{"formula": "Ge1 Zr1", "sg": "Fm-3m, cubic", "xc": "PBEsol", "unit cell volume (8 atoms) [Å³]": 158.5}